DFT results

Within r²SCAN, AlSbO$_{4}$ (aluminium antimonate) (No. 155) is found to have a formation enthalpy of -1.97 eV per atom. FTeY (No. 63) was studied in r²SCAN, where its formation enthalpy equals -2.90 eV per atom. Within GGA-PBEsol, Co$_{3}$Fe$_{5}$Mn$_{2}$ (No. 10) (remark: doubtful) is found to have a formation enthalpy of 0.03 eV per atom. Within r2SCANh, As$_{32}$GeMg$_{8}$Si$_{16}$Zn$_{7}$ (No. 82) is found to have a formation enthalpy of -0.32 eV per atom. Hf$_{5}$MgNi$_{6}$ (No. 71) was studied in MACE-MPA-0 (machine-learned potential), where its formation enthalpy equals -0.43 eV per atom. HfAu2 (I4/mmm) was studied in r²SCAN, where its formation enthalpy equals -0.60 eV per atom. AgCuO$_{4}$Sr$_{2}$ (No. 12) was studied in r2SCAN+U, where its formation enthalpy equals -1.82 eV per atom. VO(AsO$_{4}$) (vanadyl arsenate) (No. 14) was studied in r2SCAN+rVV10, where its formation enthalpy equals -1.90 eV per atom. Within r2SCAN+rVV10, CsK2AgS2 (Pnnm) is found to have a formation enthalpy of -1.05 eV per atom. Within r2SCAN-L, ReTa4Se10 (Cm) (remark: doubtful: it includes the strain energy of another functional's geometry) is found to have a formation enthalpy of -0.80 eV per atom. CaGe$_{2}$MnNi (No. 119) was studied in r²SCAN, where its formation enthalpy equals -0.51 eV per atom. Within r²SCAN, NiAu2Zn (Fm-3m) is found to have a formation enthalpy of -0.09 eV per atom.